First-principles data

cubic Cd1 S4 Yb2 (Fd-3m, No. 227) was studied in r²SCAN+D3, where its cell volume equals 1354 Å³ and its number of formula units Z equals 8.
Within BEEF-vdW, rock-salt TiN (Fm-3m, No. 225) is found to have a cell volume (8 atoms) of 76.88 Å³ and a volume per atom of 9.610 Å³.
Within r2SCAN, CrB-type PrNi is found to have a cell volume V (Z = 4) of 178.1 Å³.
Within PET-OMat-S (machine-learned potential), perovskite FeTiO3 (Pnma) (remark: not the ground state) is found to have a unit cell volume of 208.2 Å³ and a number of formula units Z of 4.
monoclinic ordered Ga<sub>0.25</sub>Al<sub>0.75</sub>As (Cm, No. 8) was studied in GFN1-xTB (tight binding), where its unit cell volume (16 atoms) equals 355.9 Å³ and its volume per atom equals 22.25 Å³.
monoclinic Br4 Tl2 Zn1 (P2<sub>1</sub>, No. 4) was studied in r2SCAN, where its volume of the conventional unit cell equals 471.8 Å³ and its number of atoms in the cell equals 14.
trigonal K1 O6 Rb3 Se2 (P-3m1, No. 164) was studied in r2SCAN, where its cell volume equals 249.7 Å³, its number of formula units Z equals 1 and its volume per atom equals 20.81 Å³.
tetragonal Ba1 H2 Pd1 (P4/mbm, No. 127) was studied in r2SCAN, where its volume of the conventional unit cell equals 130.2 Å³, its number of formula units Z equals 2 and its volume per atom equals 16.27 Å³.
tetragonal Ag1 Au1 Sb2 Sn2 (P-4m2, No. 115) was studied in r2SCAN, where its conventional cell volume (6 atoms) equals 157.9 Å³.
monoclinic Cs3 Cu1 F6 (C2/m, No. 12) was studied in r2SCAN, where its unit cell volume equals 408.4 Å³ and its number of formula units Z equals 2.
Within r2SCAN, cubic Co1 Ga1 Rh1 Sc1 (F-43m, No. 216) is found to have a volume of the conventional unit cell (Z = 4) of 226.1 Å³.
Within rev-vdW-DF2, trigonal Ga1 S1 (P-3m1, No. 164) is found to have a conventional cell volume of 87.28 Å³ and a number of atoms in the cell of 4.
Within PBEsol, ScHf2Sb (P42/mmc) is found to have a volume of the conventional unit cell of 168.4 Å³ and a number of formula units Z of 2.
RbAgTiF6 (P312) was studied in r2SCAN, where its cell volume V (9 atoms) equals 168.7 Å³.
orthorhombic Bi3 Br2 O4 Tl1 (Amm2, No. 38) was studied in r2SCAN, where its conventional cell volume (20 atoms) equals 426.6 Å³ and its volume per atom equals 21.33 Å³.
Within LDA, B1 AlN is found to have a cell volume V (8 atoms) of 64.17 Å³ and a volume per atom of 8.021 Å³.
hexagonal As2 Bi1 Cd3 N1 (P-6m2, No. 187) was studied in PET-OMat-S (machine-learned potential), where its unit cell volume (Z = 1) equals 191.0 Å³.
Within rev-vdW-DF2, V5Te2 (I4/mmm) is found to have a volume of the conventional unit cell of 242.5 Å³ and a number of atoms in the cell of 14.
Within r²SCAN+rVV10, TlBiS2 (R-3m) is found to have a cell volume V (hexagonal axes) of 321.6 Å³ and a number of atoms in the cell of 12.
monoclinic H1 I2 K1 (C2/c, No. 15) was studied in rVV10, where its unit-cell volume equals 594.8 Å³, its number of formula units Z equals 4 and its volume per atom equals 37.17 Å³.
Within r²SCAN+rVV10, monoclinic Mg1 P2 S6 Sn1 (C2, No. 5) is found to have a volume of the unit cell of 454.5 Å³ and a number of atoms in the cell of 20.
cubic Co1 Cs2 F6 (Fm-3m, No. 225) was studied in r2SCAN, where its unit cell volume equals 706.7 Å³ and its number of atoms in the cell equals 36.
Within r2SCAN, orthorhombic Ba5 Ga1 Pt5 (Amm2, No. 38) is found to have a unit-cell volume of 638.4 Å³ and a number of atoms in the cell of 22.
Within PBEsol, monoclinic Li1 Na1 Sb2 Se4 (Cm, No. 8) is found to have a unit cell volume of 388.7 Å³ and a number of atoms in the cell of 16.
Within LDA, orthorhombic Au2 Ba1 Pb1 Te4 (I222, No. 23) (remark: doubtful: it relaxed to a cell whose proportions differ from the given one's by over 8%) is found to have a unit cell volume (16 atoms) of 497.0 Å³ and a volume per atom of 31.06 Å³.
AlBiV2O8 (P-1) was studied in PET-MAD-S 1.6+D3(BJ) (machine-learned potential), where its volume of the unit cell (Z = 2) equals 268.0 Å³.
rhombohedral C1 In2 N1 (R-3m, No. 166) was studied in RPBE, where its cell volume V (hexagonal axes) equals 167.3 Å³ and its number of formula units Z equals 3.
Within r²SCAN+rVV10, orthorhombic K1 S1 Se3 Zr2 (Cmcm, No. 63) is found to have a cell volume V of 802.2 Å³ and a number of atoms in the cell of 28.
cubic Pd1 Si1 Te1 (P2<sub>1</sub>3, No. 198) was studied in r2SCAN, where its unit cell volume (12 atoms) equals 240.8 Å³ and its volume per atom equals 20.07 Å³.
monoclinic Ba1 Cu8 Mg2 O26 V6 (Pm, No. 6) was studied in r²SCAN+U, where its unit cell volume (43 atoms) equals 527.6 Å³ and its volume per atom equals 12.27 Å³.
Within r2SCAN, orthorhombic O3 Sn1 Zn1 (Pnma, No. 62) is found to have a conventional cell volume (Z = 4) of 221.2 Å³.
Within PBEsol, orthorhombic Ga4 Ta3 (Immm, No. 71) is found to have a cell volume of 222.1 Å³ and a number of atoms in the cell of 14.